Calculated properties

We ran r2SCAN+SOC on holes in ordered AgIn0.5Ga0.5Te2 (I-42m) (remark: The undoped crystal's own electrons and holes change the coefficient by 10 μV/K or more up to 10¹⁸ per cm³ at 300 K, up to 10¹⁹ at 600 K and up to 10²⁰ at 900 K, and the second set's often at heavier doping and lower temperature too. Those values, of which some even have their sign reversed, hang on the gap, and on giving electrons and holes the same relaxation time. r2SCAN usually makes a gap too narrow. HSE06 gives these bands a gap of 0.43 eV) and found that its S at carrier concentration 1e+18 cm⁻³ and T = 900 K is -101 uV/K, its S at carrier concentration 1e+19 cm⁻³ and T = 900 K is -12 uV/K, its S at carrier concentration 1e+20 cm⁻³ and T = 900 K is 212 uV/K and its S at carrier concentration 1e+21 cm⁻³ and T = 900 K is 107 uV/K.
When holes in CsTeF5 (Pnma) is calculated with HSE06+SOC (remark: The holes are so heavy that they may hop rather than move in bands, which the calculation assumes), the S at carrier concentration 1e+18 cm⁻³ and T = 900 K is 840 uV/K, the S at carrier concentration 1e+19 cm⁻³ and T = 900 K is 642 uV/K, the S at carrier concentration 1e+20 cm⁻³ and T = 900 K is 443 uV/K and the S at carrier concentration 1e+21 cm⁻³ and T = 900 K is 244 uV/K.
We ran r2SCAN+SOC on holes in anorpiment (As2S3) and found that its S at carrier concentration 1e+18 cm⁻³ and T = 900 K is 682 uV/K, its S at carrier concentration 1e+19 cm⁻³ and T = 900 K is 484 uV/K, its S at carrier concentration 1e+20 cm⁻³ and T = 900 K is 288 uV/K and its S at carrier concentration 1e+21 cm⁻³ and T = 900 K is 112 uV/K.
When electrons in the conduction band of Mg(NO3)2·2H2O (P21/c) is calculated with r2SCAN+SOC, the S at carrier concentration 1e+18 cm⁻³ and T = 900 K is -799 uV/K, the S at carrier concentration 1e+19 cm⁻³ and T = 900 K is -601 uV/K, the S at carrier concentration 1e+20 cm⁻³ and T = 900 K is -402 uV/K and the S at carrier concentration 1e+21 cm⁻³ and T = 900 K is -204 uV/K.
We ran r2SCAN+SOC on holes in Be2GeSiP4 (I-4) and found that its S at carrier concentration 1e+18 cm⁻³ and T = 900 K is 674 uV/K, its S at carrier concentration 1e+19 cm⁻³ and T = 900 K is 485 uV/K, its S at carrier concentration 1e+20 cm⁻³ and T = 900 K is 291 uV/K and its S at carrier concentration 1e+21 cm⁻³ and T = 900 K is 118 uV/K.
When holes in AgTaO3 (R3c) is calculated with HSE06+SOC, the S at carrier concentration 1e+18 cm⁻³ and T = 900 K is 896 uV/K, the S at carrier concentration 1e+19 cm⁻³ and T = 900 K is 698 uV/K, the S at carrier concentration 1e+20 cm⁻³ and T = 900 K is 500 uV/K and the S at carrier concentration 1e+21 cm⁻³ and T = 900 K is 302 uV/K.
When electrons in ScInO3 (P63/mmc) is calculated with r2SCAN+SOC, the S at carrier concentration 1e+18 cm⁻³ and T = 900 K is -492 uV/K, the S at carrier concentration 1e+19 cm⁻³ and T = 900 K is -297 uV/K and the S at carrier concentration 1e+20 cm⁻³ and T = 900 K is -126 uV/K.
We ran r2SCAN+SOC on electrons in the conduction band of Al2GeS (I-42d) and found that its S at carrier concentration 1e+18 cm⁻³ and T = 900 K is -593 uV/K, its S at carrier concentration 1e+19 cm⁻³ and T = 900 K is -396 uV/K, its S at carrier concentration 1e+20 cm⁻³ and T = 900 K is -212 uV/K and its S at carrier concentration 1e+21 cm⁻³ and T = 900 K is -79 uV/K.
We ran HSE06+SOC on electrons in the conduction band of Cu2ZnSiSe2S2 (Fmm2) and found that its S at carrier concentration 1e+18 cm⁻³ and T = 900 K is -460 uV/K, its S at carrier concentration 1e+19 cm⁻³ and T = 900 K is -271 uV/K and its S at carrier concentration 1e+20 cm⁻³ and T = 900 K is -146 uV/K.
When electrons in the conduction band of BaLu2O4 (Pnma) is calculated with HSE06+SOC, the S at carrier concentration 1e+18 cm⁻³ and T = 900 K is -584 uV/K, the S at carrier concentration 1e+19 cm⁻³ and T = 900 K is -387 uV/K, the S at carrier concentration 1e+20 cm⁻³ and T = 900 K is -198 uV/K and the S at carrier concentration 1e+21 cm⁻³ and T = 900 K is -61 uV/K.
We ran r2SCAN+SOC on holes in Lu2Si2O7 (C2/m) and found that its S at carrier concentration 1e+18 cm⁻³ and T = 900 K is 869 uV/K, its S at carrier concentration 1e+19 cm⁻³ and T = 900 K is 671 uV/K, its S at carrier concentration 1e+20 cm⁻³ and T = 900 K is 473 uV/K and its S at carrier concentration 1e+21 cm⁻³ and T = 900 K is 276 uV/K.
We ran HSE06+SOC on holes in TiGeTe4 (Cmc21) and found that its S at carrier concentration 1e+18 cm⁻³ and T = 900 K is 145 uV/K, its S at carrier concentration 1e+19 cm⁻³ and T = 900 K is 358 uV/K, its S at carrier concentration 1e+20 cm⁻³ and T = 900 K is 241 uV/K and its S at carrier concentration 1e+21 cm⁻³ and T = 900 K is 94 uV/K.
We ran HSE06+SOC on holes in BaSrInNbO6 (F-43m) and found that its S at carrier concentration 1e+18 cm⁻³ and T = 900 K is 858 uV/K, its S at carrier concentration 1e+19 cm⁻³ and T = 900 K is 660 uV/K, its S at carrier concentration 1e+20 cm⁻³ and T = 900 K is 462 uV/K and its S at carrier concentration 1e+21 cm⁻³ and T = 900 K is 265 uV/K.
When holes in Ba2NdBiO6 (C2/m) is calculated with r2SCAN+SOC, the S at carrier concentration 1e+18 cm⁻³ and T = 900 K is 891 uV/K, the S at carrier concentration 1e+19 cm⁻³ and T = 900 K is 693 uV/K, the S at carrier concentration 1e+20 cm⁻³ and T = 900 K is 495 uV/K and the S at carrier concentration 1e+21 cm⁻³ and T = 900 K is 299 uV/K.
We ran HSE06+SOC on electrons in the conduction band of Sr4MgSi2N6 (Fddd) and found that its S at carrier concentration 1e+18 cm⁻³ and T = 900 K is -523 uV/K, its S at carrier concentration 1e+19 cm⁻³ and T = 900 K is -328 uV/K, its S at carrier concentration 1e+20 cm⁻³ and T = 900 K is -159 uV/K and its S at carrier concentration 1e+21 cm⁻³ and T = 900 K is -75 uV/K.
When holes in Mg3BN3 (P63/mmc) is calculated with r2SCAN+SOC, the S at carrier concentration 1e+18 cm⁻³ and T = 900 K is 826 uV/K, the S at carrier concentration 1e+19 cm⁻³ and T = 900 K is 628 uV/K, the S at carrier concentration 1e+20 cm⁻³ and T = 900 K is 430 uV/K and the S at carrier concentration 1e+21 cm⁻³ and T = 900 K is 233 uV/K.
We ran HSE06+SOC on holes in In2SnO5 (Cmcm) and found that its S at carrier concentration 1e+18 cm⁻³ and T = 900 K is 816 uV/K, its S at carrier concentration 1e+19 cm⁻³ and T = 900 K is 618 uV/K, its S at carrier concentration 1e+20 cm⁻³ and T = 900 K is 420 uV/K and its S at carrier concentration 1e+21 cm⁻³ and T = 900 K is 225 uV/K.
We ran HSE06+SOC on electrons in the conduction band of Ag2SiTe3 (Cmc21) and found that its S at carrier concentration 1e+18 cm⁻³ and T = 900 K is -657 uV/K, its S at carrier concentration 1e+19 cm⁻³ and T = 900 K is -475 uV/K, its S at carrier concentration 1e+20 cm⁻³ and T = 900 K is -284 uV/K and its S at carrier concentration 1e+21 cm⁻³ and T = 900 K is -115 uV/K.
We ran HSE06+SOC on holes in clinopyroxene MgGeO3 (C2/c) and found that its S at carrier concentration 1e+18 cm⁻³ and T = 900 K is 787 uV/K, its S at carrier concentration 1e+19 cm⁻³ and T = 900 K is 588 uV/K, its S at carrier concentration 1e+20 cm⁻³ and T = 900 K is 390 uV/K and its S at carrier concentration 1e+21 cm⁻³ and T = 900 K is 194 uV/K.
When holes in Y5ScN6 (C2/m) is calculated with r2SCAN+SOC (remark: The undoped crystal's own electrons and holes change the coefficient by 10 μV/K or more up to 10¹⁸ per cm³ at 600 K and up to 10¹⁹ at 900 K, and the second set's often at heavier doping and lower temperature too. Those values, of which some even have their sign reversed, hang on the gap, and on giving electrons and holes the same relaxation time. r2SCAN usually makes a gap too narrow. HSE06 gives these bands a gap of 1.05 eV), the S at carrier concentration 1e+18 cm⁻³ and T = 900 K is -101 uV/K, the S at carrier concentration 1e+19 cm⁻³ and T = 900 K is 264 uV/K, the S at carrier concentration 1e+20 cm⁻³ and T = 900 K is 290 uV/K and the S at carrier concentration 1e+21 cm⁻³ and T = 900 K is 137 uV/K.
We ran r2SCAN+SOC on holes in Sr4OF6 (P42/nmc) (remark: The holes are so heavy that they may hop rather than move in bands, which the calculation assumes) and found that its S at carrier concentration 1e+18 cm⁻³ and T = 900 K is 888 uV/K, its S at carrier concentration 1e+19 cm⁻³ and T = 900 K is 690 uV/K, its S at carrier concentration 1e+20 cm⁻³ and T = 900 K is 491 uV/K and its S at carrier concentration 1e+21 cm⁻³ and T = 900 K is 290 uV/K.
When holes in Y3Pd2Si3 (Cmcm) is calculated with r2SCAN+SOC (remark: The undoped crystal's own electrons and holes change the coefficient by 10 μV/K or more up to 10²¹ per cm³ at 300 K, up to 10²¹ at 600 K and up to 10²¹ at 900 K, and the second set's often at heavier doping and lower temperature too. Those values hang on the overlap, and on giving electrons and holes the same relaxation time. HSE06 gives these bands no gap), the S at carrier concentration 1e+18 cm⁻³ and T = 900 K is 14 uV/K, the S at carrier concentration 1e+19 cm⁻³ and T = 900 K is 14 uV/K, the S at carrier concentration 1e+20 cm⁻³ and T = 900 K is 14 uV/K and the S at carrier concentration 1e+21 cm⁻³ and T = 900 K is 15 uV/K.
We ran r2SCAN+SOC on holes in Mg5CdS6 (C2/m) and found that its S at carrier concentration 1e+18 cm⁻³ and T = 900 K is 742 uV/K, its S at carrier concentration 1e+19 cm⁻³ and T = 900 K is 544 uV/K, its S at carrier concentration 1e+20 cm⁻³ and T = 900 K is 352 uV/K and its S at carrier concentration 1e+21 cm⁻³ and T = 900 K is 188 uV/K.
We ran HSE06+SOC on holes in α-ZrW2O8 (remark: The holes are so heavy that they may hop rather than move in bands, which the calculation assumes) and found that its S at carrier concentration 1e+18 cm⁻³ and T = 900 K is 816 uV/K, its S at carrier concentration 1e+19 cm⁻³ and T = 900 K is 618 uV/K, its S at carrier concentration 1e+20 cm⁻³ and T = 900 K is 419 uV/K and its S at carrier concentration 1e+21 cm⁻³ and T = 900 K is 217 uV/K.
We ran r2SCAN+SOC on holes in BaSb2F12 (P-1) (remark: The holes are so heavy that they may hop rather than move in bands, which the calculation assumes) and found that its S at carrier concentration 1e+18 cm⁻³ and T = 900 K is 930 uV/K, its S at carrier concentration 1e+19 cm⁻³ and T = 900 K is 732 uV/K, its S at carrier concentration 1e+20 cm⁻³ and T = 900 K is 534 uV/K and its S at carrier concentration 1e+21 cm⁻³ and T = 900 K is 336 uV/K.
We ran HSE06+SOC on electrons in Cu2WO4 (P-1) (remark: The electrons are so heavy that they may hop rather than move in bands, which the calculation assumes) and found that its S at carrier concentration 1e+18 cm⁻³ and T = 900 K is -793 uV/K, its S at carrier concentration 1e+19 cm⁻³ and T = 900 K is -595 uV/K, its S at carrier concentration 1e+20 cm⁻³ and T = 900 K is -396 uV/K and its S at carrier concentration 1e+21 cm⁻³ and T = 900 K is -197 uV/K.
We ran HSE06+SOC on electrons in the conduction band of TiRuRhGa (F-43m) and found that its S at carrier concentration 1e+18 cm⁻³ and T = 900 K is 17 uV/K, its S at carrier concentration 1e+19 cm⁻³ and T = 900 K is 6 uV/K, its S at carrier concentration 1e+20 cm⁻³ and T = 900 K is -97 uV/K and its S at carrier concentration 1e+21 cm⁻³ and T = 900 K is -143 uV/K.
We ran r2SCAN+SOC on electrons in the conduction band of delta-GeS2 and found that its S at carrier concentration 1e+18 cm⁻³ and T = 900 K is -675 uV/K, its S at carrier concentration 1e+19 cm⁻³ and T = 900 K is -477 uV/K, its S at carrier concentration 1e+20 cm⁻³ and T = 900 K is -285 uV/K and its S at carrier concentration 1e+21 cm⁻³ and T = 900 K is -122 uV/K.
We ran r2SCAN+SOC on electrons in the conduction band of ordered Na0.5Li1.5Si3 (Pnma) (remark: The undoped crystal's own electrons and holes change the coefficient by 10 μV/K or more up to 10¹⁸ per cm³ at 300 K, up to 10¹⁹ at 600 K and up to 10²⁰ at 900 K, and the second set's often at heavier doping and lower temperature too. Those values, of which some even have their sign reversed, hang on the gap, and on giving electrons and holes the same relaxation time. r2SCAN usually makes a gap too narrow. HSE06 gives these bands a gap of 0.47 eV) and found that its S at carrier concentration 1e+20 cm⁻³ and T = 900 K is -242 uV/K and its S at carrier concentration 1e+21 cm⁻³ and T = 900 K is -129 uV/K.
We ran HSE06+SOC on holes in In(TeO3)Cl (P21/c) and found that its S at carrier concentration 1e+18 cm⁻³ and T = 900 K is 812 uV/K, its S at carrier concentration 1e+19 cm⁻³ and T = 900 K is 614 uV/K, its S at carrier concentration 1e+20 cm⁻³ and T = 900 K is 416 uV/K and its S at carrier concentration 1e+21 cm⁻³ and T = 900 K is 224 uV/K.
When holes in AgGaSiO4 (I-4) is calculated with r2SCAN+SOC (remark: The holes are so heavy that they may hop rather than move in bands, which the calculation assumes), the S at carrier concentration 1e+18 cm⁻³ and T = 900 K is 850 uV/K, the S at carrier concentration 1e+19 cm⁻³ and T = 900 K is 651 uV/K, the S at carrier concentration 1e+20 cm⁻³ and T = 900 K is 453 uV/K and the S at carrier concentration 1e+21 cm⁻³ and T = 900 K is 252 uV/K.
We ran r2SCAN+SOC on holes in LaZnSn (P63/mmc) (remark: The undoped crystal's own electrons and holes change the coefficient by 10 μV/K or more up to 10²⁰ per cm³ at 300 K, up to 10²¹ at 600 K and up to 10²¹ at 900 K, and the second set's often at heavier doping and lower temperature too. Those values, of which some even have their sign reversed, hang on the overlap, and on giving electrons and holes the same relaxation time. r2SCAN can close a real gap. HSE06 gives these bands no gap) and found that its S at carrier concentration 1e+18 cm⁻³ and T = 900 K is -43 uV/K, its S at carrier concentration 1e+19 cm⁻³ and T = 900 K is -43 uV/K, its S at carrier concentration 1e+20 cm⁻³ and T = 900 K is -41 uV/K and its S at carrier concentration 1e+21 cm⁻³ and T = 900 K is 10 uV/K.